Simulation summary

[r2SCAN] AgAsO4 in C2/c, #15: electron Frohlich coupling = 2.02, electron polaron binding = 137 meV, hole Frohlich coupling = 2.21, hole polaron binding = 152 meV
[r2SCAN+rVV10 and r2SCAN] zinc tetracyanidoborate in P-3m1, #164: electron Frohlich coupling = 4.04, electron polaron binding = 116 meV, electron polaron mass = 4.2 m_e, hole Frohlich coupling = 6.47, mean longitudinal polar phonon = 27 meV
[r2SCAN] magnesium metasilicate ilmenite: electron Frohlich coupling = 1.68, electron polaron binding = 175 meV, electron polaron mass = 0.56 m_e, mean longitudinal polar phonon = 102 meV
[r2SCAN] SrHfSiO5 in C2/c: electron Frohlich coupling = 4.12, electron polaron binding = 215 meV, electron polaron mass = 2.1 m_e, mean longitudinal polar phonon = 49 meV